Computed values

According to r2SCAN+rVV10, tetragonal Tl2HgGeSe4 (I-42m, #121) has a density of 7.66 g/cm3, a signed distance to the hull of all other phases (positive above) of -15 meV/atom and an atomization energy per atom of 2.94 eV atom⁻¹. Experimentally, Tl2HgGeSe4 (I-42m) has a density of 7.716 g/cm³ (tetragonal, calculated from X-ray cell).

According to DFT-r2SCAN, RhIrO4 (P-421m) has a density of 9.47 g/cm3, a signed distance to the hull of all other phases (positive above) of -3 meV/atom, an atomization energy per atom of 4.96 eV atom⁻¹ and a DOS at E_F of 0.41 per eV per atom.

According to DFT-r2SCAN, RbZrS2 (P63/mmc) has a density of 4.22 g/cm3, an atomization energy per atom of 4.81 eV atom⁻¹ and a DOS at E_F of 0.42 per eV per atom.

According to DFT-r2SCAN, trigonal NaAlMo2O8 (sodium aluminum molybdate) (P-3m1, #164) has a density of 3.68 g/cm3, a signed distance to the hull of all other phases (positive above) of 7 meV/atom and an atomization energy per atom of 5.62 eV atom⁻¹. As measured, NaAlMo2O8 (monoclinic, C2/c) has a density of 3.638 g/cm³ (theoretical density from crystal structure).

At the r2SCAN+rVV10 level, CdI2-type zinc dihydroxide shows a density of 4.18 g/cm3 and a signed distance to the hull of all other phases (positive above) of 17 meV/atom. When it is measured, the density is 4 g/cm³ (CdI2 type (C6), high-pressure form, powder, synthesised above 120 kbar at 400 C).

At the r2SCAN+rVV10 level, rhombohedral BaGa2As2O7 (R32, #155) shows a density of 4.37 g/cm3, a signed distance to the hull of all other phases (positive above) of 27 meV/atom and an atomization energy per atom of 4.91 eV atom⁻¹.

According to r2SCAN+U, FeV2O6 (C2/m) has a density of 4.13 g/cm3.

At the DFT-PBE level, Li3Mn2GeP (P4mm) shows a density of 3.78 g/cm3, a signed distance to the hull of all other phases (positive above) of 90 meV/atom, an atomization energy per atom of 3.20 eV atom⁻¹ and a DOS at E_F of 0.15 per eV per atom.

According to r2SCAN+rVV10, rhombohedral NaAgSn2Te4 (R-3m, #166) has a density of 6.34 g/cm3, a signed distance to the hull of all other phases (positive above) of -4 meV/atom, an atomization energy per atom of 3.06 eV atom⁻¹ and a DOS at E_F of 0.25 per eV per atom.

At the DFT-r2SCAN level, α-PdCl2 (Pnnm) shows a density of 4.01 g/cm3, a signed distance to the hull of all other phases (positive above) of 31 meV/atom and an atomization energy per atom of 2.87 eV atom⁻¹. In experiments on it, the density is 4 g/cm³ (rhombic). In experiments on PdCl2 (phase not stated), the cohesive energy is 2.83 eV per atom (heats of formation).

According to DFT-r2SCAN, orthorhombic NpTcB4 (Cmmm, #65) has a density of 10.07 g/cm3, an atomization energy per atom of 6.52 eV atom⁻¹ and a DOS at E_F of 0.367 per eV per atom.

At the r2SCAN+rVV10 level, tetragonal LaH (lanthanum monohydride) (P42/mmc, #131) shows a density of 5.47 g/cm3, a signed distance to the hull of all other phases (positive above) of 21 meV/atom, an atomization energy per atom of 3.83 eV atom⁻¹ and a DOS at E_F of 0.60 per eV per atom.

According to r2SCAN+rVV10, monoclinic Cs2Zr3Se6 (Cm, #8) has a density of 5.12 g/cm3, a signed distance to the hull of all other phases (positive above) of 20 meV/atom, an atomization energy per atom of 4.87 eV atom⁻¹ and a DOS at E_F of 0.41 per eV per atom.

At the DFT-PBE level, orthorhombic SmRu2SiC (Cmcm, #63) shows a density of 8.42 g/cm3, a signed distance to the hull of all other phases (positive above) of -79 meV/atom and a DOS at E_F of 0.50 per eV per atom.

At the DFT-r2SCAN level, orthorhombic LiSrPo3 (Cmcm, #63) shows a density of 7.11 g/cm3, a signed distance to the hull of all other phases (positive above) of 45 meV/atom, an atomization energy per atom of 2.95 eV atom⁻¹ and a DOS at E_F of 0.14 per eV per atom.

According to DFT-r2SCAN, tetragonal WGe2 (tungsten digermanide) (I4/mmm, #139) has a density of 12.10 g/cm3, a signed distance to the hull of all other phases (positive above) of 127 meV/atom, an atomization energy per atom of 5.12 eV atom⁻¹ and a DOS at E_F of 0.19 per eV per atom. In the lab, it shows a density of 12.1 g/cm³ (MoSi2 type, X-ray density, Ge-rich limit of homogeneity range, X-ray powder diffraction).

At the DFT-r2SCAN level, monoclinic LaAuAs2 (P21/m, #11) shows a density of 8.34 g/cm3, a signed distance to the hull of all other phases (positive above) of 101 meV/atom, an atomization energy per atom of 4.11 eV atom⁻¹ and a DOS at E_F of 0.03 per eV per atom.

At the r2SCAN+U level, monoclinic CuCrO4 (cupric chromate) (C2/c, #15) shows a density of 3.43 g/cm3 and a signed distance to the hull of all other phases (positive above) of 39 meV/atom.

According to DFT-r2SCAN, Cs2InAlH6 (Cmcm) has a density of 2.98 g/cm3, a signed distance to the hull of all other phases (positive above) of 27 meV/atom and an atomization energy per atom of 2.40 eV atom⁻¹.

At the r2SCAN+rVV10 level, Zn2(NH2)F3 (Cm) shows a density of 3.90 g/cm3 and an atomization energy per atom of 3.55 eV atom⁻¹.

At the DFT-r2SCAN level, orthorhombic CaAuIn2 (Cmcm, #63) shows a density of 8.19 g/cm3 and a DOS at E_F of 0.27 per eV per atom.

According to DFT-PBE, cubic CeCu2In (Fm-3m, #225) has a density of 8.22 g/cm3, a signed distance to the hull of all other phases (positive above) of 3 meV/atom, an atomization energy per atom of 3.68 eV atom⁻¹ and a DOS at E_F of 1.26 per eV per atom.

According to r2SCAN+U, tetragonal Fe2GeO5 (I41/amd, #141) has a density of 4.54 g/cm3 and a signed distance to the hull of all other phases (positive above) of 77 meV/atom.

At the r2SCAN+rVV10 level, rhombohedral Ba4LaSbTe4 (R3m, #160) shows a density of 5.30 g/cm3, a signed distance to the hull of all other phases (positive above) of 41 meV/atom and an atomization energy per atom of 4.55 eV atom⁻¹.

According to DFT-r2SCAN, cubic Pb2LuTaO6 (lead lutetium tantalate) (Fm-3m, #225) has a density of 10.09 g/cm3, a signed distance to the hull of all other phases (positive above) of 73 meV/atom and an atomization energy per atom of 6.04 eV atom⁻¹.

According to DFT-r2SCAN, orthorhombic BaSmCuS3 (Cmcm, #63) has a density of 5.17 g/cm3 and a signed distance to the hull of all other phases (positive above) of -68 meV/atom.

At the DFT-r2SCAN level, rhombohedral Ti6Mn7H3 (R32, #155) shows a density of 5.60 g/cm3, an atomization energy per atom of 3.80 eV atom⁻¹ and a DOS at E_F of 0.59 per eV per atom.

At the r2SCAN+rVV10 level, monoclinic RbI2O5F (Pc, #7) shows a density of 4.26 g/cm3, a signed distance to the hull of all other phases (positive above) of 28 meV/atom and an atomization energy per atom of 3.01 eV atom⁻¹.

According to DFT-r2SCAN, Na2CuMgF7 (Imma) has a density of 3.37 g/cm3, a signed distance to the hull of all other phases (positive above) of 14 meV/atom and an atomization energy per atom of 4.03 eV atom⁻¹.

According to r2SCAN+U, tetragonal Ni3CoO4 (I4/mmm, #139) has a density of 6.69 g/cm3 and a signed distance to the hull of all other phases (positive above) of 5 meV/atom.

At the r2SCAN+rVV10 level, CaInN (P63mc) shows a density of 5.07 g/cm3, a signed distance to the hull of all other phases (positive above) of 145 meV/atom and an atomization energy per atom of 3.87 eV atom⁻¹.

At the DFT-r2SCAN level, tetragonal ThCo2GeAs (I4mm, #107) shows a density of 9.96 g/cm3, a signed distance to the hull of all other phases (positive above) of 43 meV/atom, an atomization energy per atom of 5.09 eV atom⁻¹ and a DOS at E_F of 0.40 per eV per atom.